Formula & Space group & Case & Theory & Remark & Result \\
\hline
wurtzite SiGe & P6$_{3}$mc, No. 186 & - & Tersoff (force field) & - & lowest q = 0 optical phonon frequency ν$_{opt}$ (minus sign if imaginary) 126.1 cm^-1 \\
CaPd12 & P6/mmm & - & DFT-r2SCAN & - & atomic volume 16.4 Å^3/atom \\
Nb$_{2}$MoSe$_{6}$ & C2/m, No. 12 & - & HSE06+D3(BJ) & doubtful & DOS within ~0.2 eV of E$_{F}$ 0.180 states/eV per atom \\
Hf$_{5}$Ge$_{3}$P & P6$_{3}$/mcm, No. 193 & - & DFT-r2SCAN & - & real part of the relative permittivity at 633 nm 6.3; ε$_{2}$ at 633 nm 20 \\
RuVCl$_{6}$ & P31m, No. 157 & - & r2SCAN+U+rVV10 & - & number of 4d electrons per ruthenium atom in filled states 6.5; centroid of the occupied Ru 4d PDOS (E$_{VBM}$ = 0) -2.99 eV; number of 3d electrons per vanadium atom in filled states 3.5; centroid of the occupied V 3d PDOS (E$_{VBM}$ = 0) -2.39 eV; number of 3p electrons per chlorine atom in filled states 5.3; centroid of the occupied Cl 3p PDOS (E$_{VBM}$ = 0) -3.56 eV \\
MoFe$_{2}$P$_{12}$ & Pbcn, No. 60 & P-site vacancy, crystallographic site 8d, x/a = 0.17, y/b = 0.02, z/c = 0.8 & r2SCAN with HSE06 band edges & - & number of unpaired electrons in the 0 charge state 1 \\
RbTl2PbBr5 & Immm & - & r2SCAN+rVV10 & - & calculated minimum direct band gap 2.76 eV; calculated fundamental gap including spin–orbit effects 2.05 eV \\
a-O-Zr-Al (18.2 at.% Zr and 18.2 at.% Al, balance O) & - & Cu in an interstitial position, site average & DFT-HSE06 & this method failed its lab check; a learned potential made the glass; only 3 of 6 sites gave a value & U_eff = E(q+1) + E(q−1) − 2E(q) at q = +1 2.71 eV; U_eff = E(q+1) + E(q−1) − 2E(q) at q = 0 -1.08 eV \\
NbVF$_{6}$ & Fm$\bar{3}$m, No. 225 & Zr dopant on a Nb site, 1-in-4 replacement & r2SCAN+rVV10 & not the ground state & ΔE$_{sub}$ -4.22 eV \\
Ni5Ru2 & C2/c & (201) surface & DFT-r2SCAN & - & surface energy γ 2.17 J/m2 \\
C$_{18}$H$_{6}$S$_{3}$ & P2$_{1}$, No. 4 & - & DFT-HSE06 & - & calculated electronic band gap 3.25 eV \\
Cs$_{2}$FeCl$_{4}$ & I4/mmm, No. 139 & - & DFT-HSE06 & - & calculated electronic band gap 4.02 eV \\
SrNi(CN)4·5H2O & C2/m & - & r2SCAN+rVV10 & - & max. phonon frequency 3783 cm^-1; arithmetic mean of the phonon frequencies 947 cm^-1; Debye temperature from the mean phonon frequency 1816 K; widest phononic band gap 1156 cm^-1; ZPE 176.1 meV/atom; c$_{V}$(298 K) 1.08 J/(g K) \\
Sc6In2O & Fm-3m & dilute Al solute & DFT-r2SCAN & it replaces In; with a chemical potential of -1.53 eV for the replaced atom & enthalpy of solution from the pure element -1.16 eV \\
Sr$_{2}$Cu$_{2}$O$_{5}$ & Pbam, No. 55 & absolute temperature 300 K & DFT-r2SCAN & - & lattice thermal conductivity (k$_{L}$) 3.0 W m-1 K-1; isotopically pure κ$_{ph}$ 3.0 W m-1 K-1; κ$_{L}$ at 100 nm grain size 2.5 W m-1 K-1; lattice thermal diffusivity 1.1 mm²/s; volumetric specific heat at constant volume 2.85 MJ/(m³ K); heat-capacity-weighted anharmonic linewidth-to-frequency ratio in percent 4.1 \\
BaIrSi$_{2}$ & C222$_{1}$, No. 20 & - & DFT-r2SCAN & - & calculated fundamental gap including spin–orbit effects 0.00 eV \\